DFT results

formula & space group & functional & result \\
\hline
AlNaSi & P4/nmm, No. 129 & DFT-PBE & unit cell volume 126.0 Å³; number of formula units Z 2 \\
In3GaO6 & R3 & PET-OMat-S (machine-learned potential) & conventional cell volume (hexagonal axes) 372.4 Å³; number of formula units Z 3 \\
La2PdCu & Fm-3m & r2SCAN+SOC & unit cell volume (Z = 4) 392.6 Å³; volume per atom 24.54 Å³ \\
In2Ga2N3As & Pmm2 & HSE03 & conventional cell volume 127.0 Å³; number of formula units Z 1; volume per atom 15.88 Å³ \\
Li2SiO3 & C2/c & DFT-r2SCAN & conventional cell volume (24 atoms) 174.2 Å³; volume per atom 7.260 Å³ \\
Ag$_3$As & Pmm2, No. 25 & DFT-r2SCAN & unit cell volume (Z = 1) 71.47 Å³; volume per atom 17.87 Å³ \\
wolframite-type TaInO$_4$ & - & rVV10 & unit cell volume 151.1 Å³; number of formula units Z 2; volume per atom 12.59 Å³ \\
Mg4ZnSe5 & I4/m & PBEsol+U & unit cell volume (20 atoms) 397.5 Å³ \\
Sr$_6$ScAlB$_6$O$_{18}$ & R$\bar{3}$, No. 148 & DFT-r2SCAN & unit-cell volume (hexagonal axes, 96 atoms) 1130 Å³; volume per atom 11.77 Å³ \\
Ni$_5$Ti & C2/m, No. 12 & DFT-r2SCAN & unit cell volume (Z = 2) 133.0 Å³ \\
Cu$_2$Li$_2$TeO$_6$ & C2/m, No. 12 & DFT-r2SCAN & conventional cell volume (22 atoms) 235.8 Å³ \\
SnPd$_6$Sr$_2$ & C2/m, No. 12 & SG4 & cell volume 353.3 Å³; number of formula units Z 2; volume per atom 19.63 Å³ \\